DFT results

According to DFT (PBE), GeSc2Se2Te2 (space group Imm2) has a unit cell volume (14 atoms) of 371.8 Å³ and a volume per atom of 26.56 Å³.
At the MACE-MPA-0 (machine-learned potential) level, cubic HfWSi (space group F$\bar{4}$3m, #216) shows a unit cell volume (Z = 4) of 233.5 Å³.
According to GFN1-xTB (tight binding), monoclinic ZrWS$_4$ (space group Pc, #7) has a unit cell volume (12 atoms) of 231.9 Å³.
At the N12 level, cubic Ta$_3$Te (space group Pm$\bar{3}$n, #223) shows a unit cell volume of 142.6 Å³ and a number of formula units Z of 2.
According to DFT (PBEsol), tetragonal Hf$_5$CN$_4$ (space group I4/m, #87) has a unit cell volume (20 atoms) of 230.9 Å³.
At the r2SCAN meta-GGA level, trigonal Y$_2$CuGa$_3$ (space group P3m1, #156) shows a unit cell volume of 118.5 Å³ and a number of atoms in the cell of 6.
At the DFT-LDA level, tetragonal AlB$_2$N$_2$P (space group I$\bar{4}$m2, #119) shows a unit cell volume (12 atoms) of 109.6 Å³ and a volume per atom of 9.136 Å³.
According to HSE06 hybrid DFT, monoclinic Na$_2$MgGeO$_4$ (space group Pc, #7) has a unit cell volume (Z = 2) of 214.9 Å³.